compound & space group & case & method & remark & heat of solution at saturation [eV] & change of volume [Å³ per solute atom] \\
\hline
Fe2P-type Pd2Si & - & Al in dilute solid solution & DFT (r2SCAN) & it replaces Si & -0.01 & 2.0 \\
D8m V5Si3 & - & Cu in dilute solid solution & DFT (r2SCAN) & it replaces Si & 0.49 & 0.5 \\
MnGaGe & P4/nmm & As in dilute solid solution & DFT (r2SCAN) & it replaces Ge & 0.46 & 2.3 \\
SrSn3 & R-3m & dilute Si solute & DFT (r2SCAN) & it replaces Sn & 0.72 & -7.3 \\
ZrCu2Zn & Fm-3m & dilute Rh solute & DFT (r2SCAN) & it replaces Cu & 0.66 & 3.0 \\
cubic Sc3In & - & Al in dilute solid solution & DFT (r2SCAN) & it replaces In & 0.16 & -4.9 \\
D022 TiAl3 & I4/mmm & Bi in dilute solid solution & DFT (r2SCAN) & it replaces Al & 1.13 & 11.1 \\
Ti4ON3 & Pm-3m & Te in dilute solid solution & DFT (r2SCAN) & it replaces N & 7.44 & 23.5 \\